Calculated properties

According to DFT (LDA), Sc2MnAgC [P4/mmm, no. 123] (remark: not the ground state; doubtful) has a volume of the conventional unit cell (5 atoms) of 73.11 Å³.
According to DFT-r2SCAN, FeCoSb [F-43m, no. 216] has a volume of the conventional unit cell (Z = 4) of 192.7 Å³.
At the r²SCAN+rVV10 level, Ga(OH)F2 [C2/c, no. 15] shows a volume of the conventional unit cell of 179.4 Å³ and a number of atoms in the cell of 20.
According to DFT (LDA), PbSnCS [P3m1, no. 156] has a volume of the conventional unit cell of 89.96 Å³, a number of formula units Z of 1 and a volume per atom of 22.49 Å³.